DFT results

crystal  symmetry  method  remark  result
CsTaCl6  Pmn2_1, orthorhombic  DFT-r2SCAN  -  total spin moment per formula unit 0.00 μB
AgAuGa2O4  R-3m, rhombohedral  DFT-HSE06  -  magnetic moment per formula unit 0.00 μB
L12 UIn3  -  DFT-HSE06  -  net magnetic moment 0.00 μB per formula unit
Mn3FeSn2O8  C2/m, monoclinic  DFT-r2SCAN  another spin order may be lower  magnetic moment per formula unit 0.85 μB
RbLiRuO4  P6_3, hexagonal  DFT-r2SCAN  -  magnetic moment 0.00 μB per formula unit
Fe2RuGa3  P4/mmm, tetragonal  HSEsol  doubtful: it relaxed to a cell whose proportions differ from the given one's by over 8%; another spin order may be lower  net magnetic moment 5.44 μB per formula unit
IrOF  Pmn2_1, orthorhombic  DFT-r2SCAN  -  total spin moment per formula unit 0.00 μB
FePdS2  P-6m2, hexagonal  DFT-PBEsol  another spin order may be lower  net magnetic moment per formula unit 1.04 μB